{"compound": "Li4SrP2", "space_group": "R-3m", "system": "strontium-site vacancy (V_Sr), in the growth limit that most favours this defect", "method": "r2SCAN with HSE06 band edges", "remark": "further charges may be stable", "formation energy (charge +2, Fermi level at VBM) [eV]": 2.14, "formation energy (charge +1, Fermi level at VBM) [eV]": 2.58, "formation energy (charge 0, Fermi level at VBM) [eV]": 2.80, "formation energy (charge -2, Fermi level at VBM) [eV]": 3.36}
{"compound": "paratellurite (TeO2)", "system": "chlorine dopant on an oxygen site (Cl_O), in the growth limit that most favours this defect", "method": "r2SCAN with HSE06 band edges", "formation energy (charge +1, Fermi level at VBM) [eV]": -0.64, "formation energy (charge 0, Fermi level at VBM) [eV]": 2.62, "formation energy (charge -1, Fermi level at VBM) [eV]": 5.46}